- Ca3WO6 in R-3, electrons: HSE06 with spin–orbit coupling Seebeck coefficient S at T = 300 K and doping concentration 1e+18 cm⁻³ -666 μV/K, Seebeck coefficient S at T = 300 K and doping concentration 1e+19 cm⁻³ -467 μV/K, Seebeck coefficient S at T = 300 K and doping concentration 1e+20 cm⁻³ -272 μV/K, Seebeck coefficient S at T = 300 K and doping concentration 1e+21 cm⁻³ -93 μV/K
- CsTiGeI6 in C2: r²SCAN+U+rVV10 effective density of states in the valence band at 300 K 5.4e+19 per cm³, energy separation to the next valence band of the same spin 0.56 eV, absolute energy difference between the majority- and minority-spin VBMs 0.34 eV
- InGaP2 in P3m1, biaxial ε∥ = +3%, (0001) plane: GFN1-xTB (tight binding) V/N 25.2 Å³/atom
- Er7C2NI12 in P-1: r²SCAN+rVV10 main component Vzz of the EFG tensor at N 1.09 ×10²¹ V/m², asymmetry parameter η of the N EFG tensor 0.24, magnitude of e²qQ/h at the N site 0.539 MHz, highest pure quadrupole resonance frequency of nitrogen 0.437 MHz
- Sr4CuAu3 in Pmm2: DFT (r2SCAN) intraband plasma frequency 3.97 eV, root-mean-square Fermi velocity 5.39 ×10⁵ m/s, interconnect figure of merit ρλ 19.2 ×10⁻¹⁶ Ω m², ħω_p,min 3.11 eV, largest principal plasma frequency 4.73 eV, resistivity × MFP along the best axis 14.6 ×10⁻¹⁶ Ω m²
- MgIn8 in I4/mmm: DFT (r2SCAN) unscreened Drude plasma frequency ħω_p 7.92 eV, energy of the lowest plasmon mode 11.39 eV, −ε1/ε2 at 633 nm 2.7, solar absorptance of an opaque sample 9 %, visible transmittance T_vis at a film thickness of 10 nm 14 %, spectral width of the hyperbolic regime 0.00 eV
- CdZnSeS in R3m: DFT (r2SCAN) refractive index n⊥ for polarisation normal to c 2.463, refractive index nc (E ∥ c) 2.493
- GaBP2 in R3m, biaxial ε∥ = +1%, (0001) plane: DFT (LDA) theoretical Eg (direct) 1.117 eV
- MgAl2Se4 in R-3m, Se_Al: r²SCAN+rVV10 with HSE06 band edges (remark: further charges may be stable) transition level ε(0/−1) measured from the VBM 0.75 eV, transition level ε(0/−1) measured down from the CBM 1.33 eV, transition level ε(−1/−3) measured from the VBM 1.72 eV, transition level ε(−1/−3) measured down from the CBM 0.36 eV
- Cs3NaAg2P2 in Pm: hybrid DFT (HSE06) theoretical band gap 1.50 eV
- SrPdAuGa2 in I-4m2: DFT (r2SCAN) ε1 at 633 nm -12, ε″(633 nm) 13
- YAuAl4 in Cmcm: DFT (r2SCAN) resistivity × MFP, worst axis 25.0 ×10⁻¹⁶ Ω m²
- Sr2NBr(10-14) [R-3m]/AgAlO2(10-10) [P6_3/mmc]: r²SCAN+rVV10 ideal work of separation (W_sep) 0.89 J/m^2, minimum interfacial distance 2.18 Å, dipole-induced potential shift at the interface -0.61 eV
- Zr3Pd2PtZn3In3 in Imm2: r²SCAN+D3(BJ)-ATM (remark: doubtful: it includes the strain energy of another functional's geometry) mixing enthalpy with respect to F-43m ZrPtZnIn and F-43m ZrPdZnIn -1.689 meV per atom
- SrCu3Mn4O12 in Im-3, at 300 K: r²SCAN+U cubic-to-harmonic force ratio in percent at classical thermal displacements 15, percent 4-phonon contribution to τ⁻¹ of heat-carrying phonons 3, coherences' conductivity κC as a percentage of total lattice thermal conductivity 3
- Sr2N in R-3m: r²SCAN+rVV10 average QTAIM charge of Sr 1.00 e, average QTAIM charge of N -2.01 e
- Pd2Ag13 in P-1: DFT (r2SCAN) theoretical band gap 0.00 eV
- Ga2AlNSb2 in I-4m2: PET-OMat-S (machine-learned potential) (remark: without LO-TO splitting) ω_max(Γ) 613 1/cm
- cubic Sc2O3 in Ia-3, C_O: r²SCAN with HSE06 band edges transition level ε(−1/−2) measured from the VBM 3.81 eV, transition level ε(−1/−2) measured down from the CBM 1.89 eV
- C8H32B6CrO2 in P21/c, at 3 GPa: TASK (remark: not the ground state; doubtful: the run may have ended in a false, metastable or unconverged electronic or spin state) me* 6.87 m₀
- SnNbF7 in P2_1/m, electrons: HSE06 with spin–orbit coupling (remark: The electrons are so heavy that they may hop rather than move in bands, which the calculation assumes) Seebeck coefficient S at T = 600 K and doping concentration 1e+18 cm⁻³ -816 μV/K, Seebeck coefficient S at T = 600 K and doping concentration 1e+19 cm⁻³ -618 μV/K, Seebeck coefficient S at T = 600 K and doping concentration 1e+20 cm⁻³ -419 μV/K, Seebeck coefficient S at T = 600 K and doping concentration 1e+21 cm⁻³ -223 μV/K
- Ca2InTaO6 in P2_1/c: DFT (r2SCAN) B0 165 GPa
- Sr4Pd2Au in Cm: DFT (r2SCAN) density of states at the Fermi level 0.38 per eV per atom
- TiV5Au2 in P-4m2: DFT (r2SCAN) CIE L* 82, CIELAB a* (+ red, − green) -1, b* 4, CIE 1976 a,b chroma 4